Simulation summary

| Crystal | Symmetry | Functional | Result |
|---|---|---|---|
| Heusler Ni$_2$TiGa | #225 | r2SCAN | ħΩ_p 4.0 eV; rms Fermi velocity √⟨v_F²⟩ 0.30 ×10⁶ m/s; Fermi-level density of states g(E$_F$) summed over spin 0.84 per eV per atom; λ$_e$-ph 0.81; electron–phonon transport coupling constant λ$_{tr}$ 0.95; λ$_{tr}$-weighted median phonon energy 11 meV |
| BaIrAl$_2$ | #63 | PBEsol + spin-orbit coupling | ħΩ_p 3.2 eV; rms Fermi velocity √⟨v_F²⟩ 0.43 ×10⁶ m/s; Fermi-level density of states g(E$_F$) summed over spin 0.49 per eV per atom; λ$_e$-ph 0.42; electron–phonon transport coupling constant λ$_{tr}$ 0.42; λ$_{tr}$-weighted median phonon energy 12 meV |
| Rh$_2$Al$_5$ | #194 | r2SCAN | ħΩ_p 2.5 eV; rms Fermi velocity √⟨v_F²⟩ 0.66 ×10⁶ m/s; logarithmic average phonon frequency ω$_{log}$ 22 meV; α²F(ω)/ω-weighted RMS phonon energy 26 meV; Eliashberg function moment 2∫ω α²F(ω) dω 87 meV²; phonon energy at which the cumulative electron-phonon coupling λ(ω) reaches half its total 22 meV |
| MoCo$_2$B$_4$ | #71 | r2SCAN | ħΩ_p 4.0 eV; rms Fermi velocity √⟨v_F²⟩ 0.44 ×10⁶ m/s; Fermi-level density of states g(E$_F$) summed over spin 0.25 per eV per atom; λ$_e$-ph 0.18; electron–phonon transport coupling constant λ$_{tr}$ 0.19; λ$_{tr}$-weighted median phonon energy 29 meV |
| ordered W$_{0.75}$Mo$_{0.25}$ | #139 | PBEsol + spin-orbit coupling | ħΩ_p 7.0 eV; rms Fermi velocity √⟨v_F²⟩ 0.82 ×10⁶ m/s; Fermi-level density of states g(E$_F$) summed over spin 0.44 per eV per atom; λ$_e$-ph 0.29; electron–phonon transport coupling constant λ$_{tr}$ 0.27; λ$_{tr}$-weighted median phonon energy 21 meV |
| L12 TaIr3 | Pm-3m | PBEsol + spin-orbit coupling | ħΩ_p 5.1 eV; rms Fermi velocity √⟨v_F²⟩ 0.65 ×10⁶ m/s; logarithmic average phonon frequency ω$_{log}$ 19 meV; α²F(ω)/ω-weighted RMS phonon energy 20 meV; Eliashberg function moment 2∫ω α²F(ω) dω 82 meV²; phonon energy at which the cumulative electron-phonon coupling λ(ω) reaches half its total 20 meV |
| In$_4$Sb$_3$Se | #121 | PBEsol + spin-orbit coupling | ħΩ_p 2.9 eV; rms Fermi velocity √⟨v_F²⟩ 0.66 ×10⁶ m/s; logarithmic average phonon frequency ω$_{log}$ 6.1 meV; α²F(ω)/ω-weighted RMS phonon energy 9.9 meV; Eliashberg function moment 2∫ω α²F(ω) dω 37 meV²; phonon energy at which the cumulative electron-phonon coupling λ(ω) reaches half its total 4.8 meV |
| CaIn | #139 | r2SCAN | plasma energy ħω_p along a 3.0 eV; c-axis plasma frequency 5.7 eV |
| PdRhSe$_4$ | #10 | r2SCAN | ħΩ_p 3.7 eV; rms Fermi velocity √⟨v_F²⟩ 0.65 ×10⁶ m/s; logarithmic average phonon frequency ω$_{log}$ 13 meV; α²F(ω)/ω-weighted RMS phonon energy 17 meV; Eliashberg function moment 2∫ω α²F(ω) dω 77 meV²; phonon energy at which the cumulative electron-phonon coupling λ(ω) reaches half its total 14 meV |
| Mg$_2$RhAu | #123 | PBEsol + spin-orbit coupling | ħΩ_p 5.0 eV; rms Fermi velocity √⟨v_F²⟩ 0.72 ×10⁶ m/s; Fermi-level density of states g(E$_F$) summed over spin 0.29 per eV per atom; λ$_e$-ph 0.16; electron–phonon transport coupling constant λ$_{tr}$ 0.17; λ$_{tr}$-weighted median phonon energy 9.2 meV |
| ScRuRhIn | Pmmm | r2SCAN | plasma energy ħω_p along a 4.6 eV; b-axis plasma energy 4.6 eV; c-axis plasma frequency 4.8 eV |
| Sc3AsS2 | Immm | r2SCAN | plasma energy ħω_p along a 5.3 eV; b-axis plasma energy 5.5 eV; c-axis plasma frequency 5.1 eV |
| Sc$_4$RuPd$_3$ | #123 | r2SCAN | plasma energy ħω_p along a 5.0 eV; c-axis plasma frequency 6.2 eV |
| CaRh$_2$Ge$_2$ | #139 | r2SCAN | plasma energy ħω_p along a 3.8 eV; c-axis plasma frequency 5.2 eV |
| Ti$_2$VSi$_6$ | #21 | r2SCAN | ħΩ_p 4.2 eV; rms Fermi velocity √⟨v_F²⟩ 0.54 ×10⁶ m/s; logarithmic average phonon frequency ω$_{log}$ 32 meV; α²F(ω)/ω-weighted RMS phonon energy 35 meV; Eliashberg function moment 2∫ω α²F(ω) dω 310 meV²; phonon energy at which the cumulative electron-phonon coupling λ(ω) reaches half its total 33 meV |
| Ti$_2$GaC MAX phase | - | r2SCAN | plasma energy ħω_p along a 4.5 eV; c-axis plasma frequency 1.9 eV |
| divanadium hydride | #141 | r2SCAN | ħΩ_p 5.2 eV; rms Fermi velocity √⟨v_F²⟩ 0.37 ×10⁶ m/s; Fermi-level density of states g(E$_F$) summed over spin 0.70 per eV per atom; λ$_e$-ph 0.67; electron–phonon transport coupling constant λ$_{tr}$ 0.67; λ$_{tr}$-weighted median phonon energy 28 meV |
| V$_6$RhGa | #200 | r2SCAN | ħΩ_p 2.9 eV; rms Fermi velocity √⟨v_F²⟩ 0.21 ×10⁶ m/s; Fermi-level density of states g(E$_F$) summed over spin 0.93 per eV per atom; λ$_e$-ph 0.72; electron–phonon transport coupling constant λ$_{tr}$ 0.70; λ$_{tr}$-weighted median phonon energy 24 meV |
| Nb2SnC MAX phase | P63/mmc | r2SCAN | ħΩ_p 5.5 eV; rms Fermi velocity √⟨v_F²⟩ 0.68 ×10⁶ m/s; logarithmic average phonon frequency ω$_{log}$ 23 meV; α²F(ω)/ω-weighted RMS phonon energy 34 meV; Eliashberg function moment 2∫ω α²F(ω) dω 530 meV²; phonon energy at which the cumulative electron-phonon coupling λ(ω) reaches half its total 21 meV |
| NdIrGe | #62 | r2SCAN | ħΩ_p 3.7 eV; rms Fermi velocity √⟨v_F²⟩ 0.44 ×10⁶ m/s; Fermi-level density of states g(E$_F$) summed over spin 0.55 per eV per atom; λ$_e$-ph 0.63; electron–phonon transport coupling constant λ$_{tr}$ 0.64; λ$_{tr}$-weighted median phonon energy 10 meV |
| ZrCuGe$_2$ | #129 | r2SCAN | ħΩ_p 4.6 eV; rms Fermi velocity √⟨v_F²⟩ 0.58 ×10⁶ m/s; Fermi-level density of states g(E$_F$) summed over spin 0.40 per eV per atom; λ$_e$-ph 0.44; electron–phonon transport coupling constant λ$_{tr}$ 0.45; λ$_{tr}$-weighted median phonon energy 20 meV |
| V6SnSb | Pm-3 | r2SCAN | ħΩ_p 3.0 eV; rms Fermi velocity √⟨v_F²⟩ 0.24 ×10⁶ m/s; logarithmic average phonon frequency ω$_{log}$ 18 meV; α²F(ω)/ω-weighted RMS phonon energy 23 meV; Eliashberg function moment 2∫ω α²F(ω) dω 550 meV²; phonon energy at which the cumulative electron-phonon coupling λ(ω) reaches half its total 26 meV |
| Ti$_2$MnPt | #123 | r2SCAN | ħΩ_p 4.7 eV; rms Fermi velocity √⟨v_F²⟩ 0.43 ×10⁶ m/s; Fermi-level density of states g(E$_F$) summed over spin 0.64 per eV per atom; λ$_e$-ph 0.51; electron–phonon transport coupling constant λ$_{tr}$ 0.56; λ$_{tr}$-weighted median phonon energy 10 meV |
| LiSr4Tm3Se8 | R-3m | r2SCAN | ħΩ_p 3.3 eV; rms Fermi velocity √⟨v_F²⟩ 0.69 ×10⁶ m/s; logarithmic average phonon frequency ω$_{log}$ 14 meV; α²F(ω)/ω-weighted RMS phonon energy 16 meV; Eliashberg function moment 2∫ω α²F(ω) dω 55 meV²; phonon energy at which the cumulative electron-phonon coupling λ(ω) reaches half its total 14 meV |
| antiperovskite SrPt$_3$P | - | r2SCAN | ħΩ_p 3.7 eV; rms Fermi velocity √⟨v_F²⟩ 0.47 ×10⁶ m/s; logarithmic average phonon frequency ω$_{log}$ 3.5 meV; α²F(ω)/ω-weighted RMS phonon energy 6.3 meV; Eliashberg function moment 2∫ω α²F(ω) dω 160 meV²; phonon energy at which the cumulative electron-phonon coupling λ(ω) reaches half its total 2.9 meV |
| Dy$_2$Al$_3$Si$_2$ | #12 | r2SCAN | ħΩ_p 4.3 eV; rms Fermi velocity √⟨v_F²⟩ 0.72 ×10⁶ m/s; Fermi-level density of states g(E$_F$) summed over spin 0.27 per eV per atom; λ$_e$-ph 0.28; electron–phonon transport coupling constant λ$_{tr}$ 0.27; λ$_{tr}$-weighted median phonon energy 24 meV |
| DyZn$_2$ | #74 | r2SCAN | plasma energy ħω_p along a 4.8 eV; b-axis plasma energy 3.9 eV; c-axis plasma frequency 4.0 eV |
| TiW | #38 | PBEsol + spin-orbit coupling | ħΩ_p 4.2 eV; rms Fermi velocity √⟨v_F²⟩ 0.30 ×10⁶ m/s; logarithmic average phonon frequency ω$_{log}$ 19 meV; α²F(ω)/ω-weighted RMS phonon energy 22 meV; Eliashberg function moment 2∫ω α²F(ω) dω 300 meV²; phonon energy at which the cumulative electron-phonon coupling λ(ω) reaches half its total 21 meV |